Calculated properties

Crystal; Space group; Functional; Remark; RPA energy of the ferromagnetic state relative to the most stable antiparallel order [meV per magnetic atom]
VMg2Cl6; #12; derived from the RPA on the spins' coupling (on r²SCAN+U's orbitals); -; 12
HgCrO5P; #15; derived from the RPA on the spins' coupling (on r²SCAN+U's orbitals); -; 22
Ni3(AsO4)2; Cmce; derived from the RPA on the spins' coupling (on r²SCAN+U's orbitals); too small to rank the orders; 3.4